Simulation summary

[r2SCAN+rVV10] copper ditelluride (CuTe₂) [Pnnm]: unscreened plasma energy of free electrons = 4.63 eV, least unscreened plasma energy over polarisations = 4.20 eV, lowest plasmon = 17.00 eV, plasmonic quality −ε1/ε2 at 633 nm = 0.16, sunlight absorbed by an opaque piece = 46 %, daylight through a 10 nm film = 29 %